When Li₅NBr₂ (No. 71) is calculated with r2SCAN+rVV10, the total magnetic moment is 0.00 μB per formula unit. We ran r2SCAN+rVV10 on MgCd₂Te₃ (No. 9) and found that its total magnetic moment is 0.00 μB per formula unit. We ran r²SCAN on Fe₃Pt₂Pd (No. 123) (remark: another spin order may be lower) and found that its total magnetic moment is 10.39 μB per formula unit. When 2H-VSe₂ is calculated with r2SCAN+rVV10, the total magnetic moment is 0.00 μB per formula unit. We ran r²SCAN on NiRh2Be6 (P-3m1) and found that its total magnetic moment is 0.00 μB per formula unit. We ran r²SCAN on Co6ZnAl (P4/mmm) and found that its total magnetic moment is 10.23 μB per formula unit. We ran GGA-PBEsol on YMn2SnSi (Cmcm) (remark: another spin order may be lower) and found that its total magnetic moment is 3.93 μB per formula unit. When V₂Ni₃Si (No. 166) is calculated with r²SCAN (remark: the magnetic order is undecided), the total magnetic moment is 1.23 μB per formula unit. We ran GGA-PBEsol on Mn₅Fe₃N₂ (No. 139) (remark: doubtful; another spin order may be lower) and found that its total magnetic moment is 5.44 μB per formula unit. When Cs₁₆Ag₈Bi₇AuCl₄₈ (No. 139) is calculated with r²SCAN, the total magnetic moment is 0.00 μB per formula unit. We ran r2SCAN+rVV10 on Hg₂I₃Br (No. 8) and found that its total magnetic moment is 0.00 μB per formula unit. We ran r²SCAN on TlAuI₂ (No. 141) and found that its total magnetic moment is 0.00 μB per formula unit.